First-principles data

α-As₂Se₃, selenium on the arsenic site (Se_As), 4e (0.37, 0.2, 0.76), under optimal growth conditions for forming this defect / r²SCAN+rVV10 with HSE06 band edges / formation energy for EF in the middle of the band gap 0.80 eV
4H-SiC [P63mc], C on Si's site, site 2a at 0 0 0, in the growth that favours it most / r²SCAN with HSE06 band edges / formation energy for EF in the middle of the band gap 3.27 eV
chalcopyrite GaAlAs2 [I-42d], Tm on Ga's site, in the growth that favours it most / r²SCAN with HSE06 band edges / formation energy for EF in the middle of the band gap 1.96 eV
TeSe [P1], P on Se's site, site 1a at 0.73 0.77 0.84, in the growth that favours it most / r²SCAN+rVV10 with HSE06 band edges (remark: further charges may be stable) / formation energy for EF in the middle of the band gap 0.70 eV